First-principles data

DFT-r2SCAN predicts that tetragonal CoTa4B [P4/mcc] has a stiffness coefficient c11 of 393 GPa, a stiffness coefficient c12 of 197 GPa, a stiffness coefficient c13 of 155 GPa, a stiffness coefficient c33 of 424 GPa, a stiffness coefficient c44 of 149 GPa and a stiffness coefficient c66 of 131 GPa.
derived from the RPA on the spins' coupling (on r2SCAN+U's orbitals) gives monoclinic VOF2 (vanadium oxydifluoride) [Cc] an energy gain of the best antiparallel spin arrangement over parallel alignment in the random phase approximation of 7 meV per magnetic atom.
DFT-HSE06 gives the B_{Al}-Li_{Al} complex in wurtzite aluminum nitride (remark: shallow levels aren't counted) a most negative thermodynamically stable charge state of -2 e.
DFT-r2SCAN predicts that orthorhombic RhPt2ZnO6 [Cmmm] has a hyperbolic bandwidth of 0.94 eV and a mean imaginary dielectric constant ε₂ due to interband transitions at wavelengths of 800 to 2500 nm of 2.1.